Computed values

Task: estimate the DFT-r2SCAN result for a (011)-oriented surface of Ca2SiO4 (P21/c) (terminated by CaO over Ca).
Answer: specific surface energy 0.93 J/m2

Q: What does DFT-r2SCAN give for the (100) surface of SrEr2S4 (Pnma) (ending in Sr over S)?
A: The specific surface energy is 0.68 J/m2.

Q: What does r2SCAN+U+rVV10 give for a (2-1-16)-oriented surface of Sr2Fe3SbP6O24 (R3) (remark: perhaps lowered by a distortion)?
A: The specific surface energy is 1.10 J/m2.

Task: estimate the r2SCAN+rVV10 result for a (120)-oriented surface of mercury cadmium telluride HgCdTe2 (Pna21).
Answer: specific surface energy 0.27 J/m2

Q: What does DFT-r2SCAN give for a (100)-oriented surface of CaBa4B3N6 (Im-3m) (terminated by a half layer of Ba over N)?
A: The specific surface energy is 0.37 J/m2.

Q: What does r2SCAN+rVV10 give for the (401) surface of SrPd2Sn4 (Cmcm)?
A: The specific surface energy is 0.94 J/m2.

Q: What does DFT-r2SCAN give for a (130)-oriented surface of GaCsS2-mC16?
A: The specific surface energy is 0.19 J/m2.

Q: What does DFT-r2SCAN give for the (103) surface of NdAu2Ge2 (I4/mmm) (ending in Au over Ge)?
A: The specific surface energy is 0.63 J/m2.

Q: What does DFT-r2SCAN give for a (122)-oriented surface of intermetallic Hf4TaNbAl2 (Amm2)?
A: The specific surface energy is 2.03 J/m2.

Q: What does DFT-r2SCAN give for a (001)-oriented surface of indium telluride InTe2 (Cmcm)?
A: The specific surface energy is 0.19 J/m2.

Q: What does DFT-r2SCAN give for a (011)-oriented surface of lanthanum aluminum oxide La4Al2O9 (P21/c) (terminated by O over O and 2 Al)?
A: The specific surface energy is 1.13 J/m2.

Task: estimate the DFT-r2SCAN result for the (103) surface of Ir3Si (I4/mcm).
Answer: specific surface energy 2.75 J/m2

Task: estimate the r2SCAN+rVV10 result for a (31-2)-oriented surface of SnI2Cl2 (C2/c).
Answer: specific surface energy 0.12 J/m2

Task: estimate the r2SCAN+SOC result for a (110)-oriented surface of intermetallic Mg2AuAg (Fm-3m) (slab thickness = 4.6 Å) (remark: doubtful: it includes the strain energy of another functional's geometry).
Answer: specific surface energy 0.93 J/m2

Q: What does DFT-r2SCAN give for the (13-1) surface of CuGe2Sb3 (Cc)?
A: The specific surface energy is 0.56 J/m2.

Task: estimate the DFT-r2SCAN result for a (210)-oriented surface of niobium manganese phosphide NbMnP (Pnma) (terminated by P over Nb).
Answer: specific surface energy 1.79 J/m2